According to DFT (r2SCAN), tetragonal MgPt$_5$As (magnesium platinum arsenide) in P4/mmm has a heat capacity per unit mass at 300 K of 0.160 J/(g K) and an electronic specific heat C$_{el}$ of 2.1 J/(mol K).